HSE06+D3 gives Sr2TeBr2 [R-3m] (uniaxial strain ∥ [0001]: +1.5%) a lowest optical phonon frequency at Γ (imaginary shown as negative) of 52.19 cm-1.

SevenNet-l3i5 (machine-learned potential) gives Cs2NaZnF6 [Fm-3m] (at 16 GPa) a lowest optical phonon frequency at Γ (imaginary shown as negative) of 91.90 cm-1.

PBEsol predicts that Sn2ClF5 [I4mm] has a lowest optical phonon frequency at Γ (imaginary shown as negative) of -42.94 cm-1, a direction-averaged optical dielectric constant of 2.914, a direction-averaged n(0) of 1.707 and a refractive index difference n_e − n_o of 0.188.

PET-MAD-S 1.6+D3(BJ) (machine-learned potential) gives In6PSb5 [C222] (sheared by +2.25% between the [100] and [010] axes) a lowest optical phonon frequency at Γ (imaginary shown as negative) of 41.01 cm-1.